Calculated properties

Pb3Sn3C4Ge2 in Cm by DFT (LDA) -> E_f 0.93 eV per atom
MnNaSi2O6 pyroxene, FM spin arrangement by DFT-r2SCAN -> E_f -2.71 eV per atom
ordered HfSi0.5Ge0.5O4 in C222 by SCAN+rVV10 -> E_f -3.04 eV per atom
A15 HgTi3 in Pm-3n by DFT-r2SCAN -> E_f -0.14 eV per atom
AlTi2C2 in P-6m2 by DFT-r2SCAN -> E_f -0.74 eV per atom
ordered YTa0.5Nb0.5Si in P-4m2 by SCAN -> E_f -0.66 eV per atom
ZnNb5 in P4/mmm by DFT-PBEsol -> E_f 0.08 eV per atom
lithium orthothiostannate in Pnma by DFT-r2SCAN -> E_f -1.21 eV per atom
ScPd2AgGa2 in P-3m1 by DFT-HSE06 (remark: doubtful: it includes the strain energy of another functional's geometry) -> E_f -0.72 eV per atom
YKSiSe2S2 in P21 by DFT-HSE06 -> E_f -1.48 eV per atom
RhRuLaAs2 in I-4m2 by DFT-r2SCAN -> E_f -0.95 eV per atom
AlAg2Sr in Pnma by DFT-r2SCAN -> E_f -0.26 eV per atom